Simulation summary

- Cu6TaVSe8 [P-4m2]: r2SCAN shifted to the HSE06 gap calculated E_onset − Eg 0.45 eV, threshold energy for direct absorption of 10 per micrometer 2.45 eV, direct-transition absorption coefficient α(589 nm) 0.13 per μm, ideal solar cell efficiency for a 0.5 μm thick absorber with direct absorption only 13.9 %
- ScMgPt2 [Fm-3m]: DFT (r2SCAN) lightness in the CIE L*a*b* color space 84, colour parameter a* 5, colour coordinate b* 29, CIELAB chroma C* 29